First-principles data

[r²SCAN] LaPt3Al2 [No. 191] (remark: metallic, and in good metals electrons carry most of the heat): bulk over shear modulus = 1.95, longitudinal sound speed = 4.75 km/s, transverse sound speed = 2.62 km/s, mean sound speed = 2.92 km/s, Debye temperature = 331 K, minimum lattice thermal conductivity = 0.80 W/(m K)